First-principles data

## triclinic Rb$_{4}$LiSn$_{8}$TeI$_{2}$Cl$_{17}$ (P1, triclinic)
HSEsol results
formation energy: -1.25 eV per atom